{"formula": "intermetallic LaNi2In", "sg": "#166", "xc": "SCAN+rVV10", "density of states within about 0.2 eV of the Fermi energy [states/eV per atom]": 0.685, "average v_F [10⁵ m/s]": 4.218}
{"formula": "ordered LaAl1.5Ga0.5", "sg": "#25", "xc": "r2SCAN+D3(BJ)", "remark": "doubtful", "density of states within about 0.2 eV of the Fermi energy [states/eV per atom]": 0.557}
{"formula": "gamma-CuTi", "sg": "#129", "case": "-2.4% biaxial strain parallel to (100)", "xc": "WC", "density of states within about 0.2 eV of the Fermi energy [states/eV per atom]": 0.617, "average v_F [10⁵ m/s]": 3.786}
{"formula": "intermetallic TiCoNiGa", "sg": "#119", "case": "at a pressure of 4 GPa", "xc": "rMS-RPBEl", "density of states within about 0.2 eV of the Fermi energy [states/eV per atom]": 0.486, "average v_F [10⁵ m/s]": 2.070}
{"formula": "intermetallic Mg4PdZn2", "sg": "#166", "case": "same cell size and shape as Mg4PdAu2", "xc": "BEEF-vdW", "density of states within about 0.2 eV of the Fermi energy [states/eV per atom]": 0.331}
{"formula": "intermetallic RhCu2Al4", "sg": "#139", "xc": "DFT (LDA)", "density of states within about 0.2 eV of the Fermi energy [states/eV per atom]": 0.307}
{"formula": "intermetallic SrLa2Cu3Ag3", "sg": "#189", "case": "-1.6% uniaxial strain parallel to [11-20]", "xc": "DFT (r2SCAN)", "density of states within about 0.2 eV of the Fermi energy [states/eV per atom]": 0.618, "strain energy per atom [meV/atom]": 0.737, "σ_uniaxial (tensile > 0) [GPa]": -0.622}
{"formula": "NaCl-type ScSe", "xc": "r2SCAN+SOC", "density of states within about 0.2 eV of the Fermi energy [states/eV per atom]": 0.606}